Calculations on Ba2IrO4 (I4/mmm) (-1% uniaxial strain along [110]) with MACE-MPA-0 (machine-learned potential) (remark: without LO-TO splitting) yield a highest-frequency Γ mode without LO–TO splitting of 495 cm⁻¹.
With r2SCAN+U and HSE06, we obtain for brackebuschite (Pb2MnV2O8(OH)) (remark: has imaginary modes) an optical permittivity ε_opt of 4.68, an optical refractive index of 2.16, a refractive index anisotropy (Δn) of 0.149, a R (below Eg) of 0.135, an electronic polarisability of 25.6 Å³ per formula unit and a highest LO frequency of the IR-active modes of 3105 cm⁻¹.
With HSE06, we obtain for Na2BiNbO6 (P21/c) a calculated smallest direct band-gap energy Eg,dir of 2.71 eV and a D_calc of 6.06 g/cm3.
With r2SCAN+rVV10, we obtain for silicon-tellurium glass (49 at.% Si and 51 at.% Te) (remark: a learned potential made the glass) an average Z*(Si) of 1.02 e and an average Z*(Te) of -0.98 e.
Calculations on Li2AgCrCl6 (R3) with r2SCAN+U yield an electron effective mass m* of 3.00 m0.
With r²SCAN, we obtain for Na2LaPuS4 (P2/m) a hull distance of 3 meV/atom, an energy of cohesion of 4.67 eV atom⁻¹, a D_calc of 4.67 g/cm3 and a formation energy per atom including spin-orbit coupling of -2.021 eV atom⁻¹.
With r²SCAN, we obtain for Mg2FeRh5B2 (P4/mbm) a DOS(EF) of 0.25 per eV per atom.
Calculations on manganese(III) arsenate (Cmmm) with r2SCAN+U yield a shear modulus μ of 94.1 GPa, an E-modulus of 238 GPa, a Poisson ratio of 0.27, a D_calc of 5.31 g/cm3, an inverse volume compressibility of 140 GPa and a universal anisotropy factor AU of 3.7.
Calculations on a Zn substitutional on Sc in scandium(III) iodide (R-3) with r2SCAN+rVV10 with HSE06 band edges (remark: further charges may be stable) yield a (−1/0) CTL above the VBM of 0.78 eV and a (−1/0) CTL below the CBM of 2.26 eV.
With r²SCAN, we obtain for CaMg2Au2Zn2 (R-3m) a width of the hyperbolic frequency range of 0.00 eV and a mean interband ε″ (800–2500 nm) of 29.
Calculations on Ba3Ag2S4 (C2/m) with HSE06 yield a calculated energy band gap of 2.69 eV.
With HSE06, we obtain for a SrCaSe2(21-34) slab (R-3m) (SrCaSe2 termination above SrCaSe2, from the bulk band edges) a surface electron affinity of 2.12 eV.
Calculations on ZrCoNi (Cmcm) with MACE-MPA-0 (machine-learned potential) yield a wavenumber of the lowest-lying optical phonon at the Brillouin zone centre (negative if imaginary) of 111.1 cm⁻¹.
With r²SCAN, we obtain for Tl2Ca2PuO6 (C2/m) an unsigned on-site spin magnetic moment (Pu, w/ SOC) of 1.86 Bohr magnetons and a spin contribution to the total magnetic moment with SOC of 1.86 μB per formula unit.
Calculations on RbBrF2 (R-3m) (-2.25% biaxial strain in the (0001) plane) with r2SCAN+D3(BJ) yield a low-frequency dielectric constant of 4.9.
With r²SCAN, we obtain for SrCuAg (P-6m2) an absorption cross section per unit volume of a small sphere in water from 400 to 700 nm of 28 μm²/μm³ and an absorption cross section per unit volume of a small sphere in water from 700 to 1350 nm of 9.4 μm²/μm³.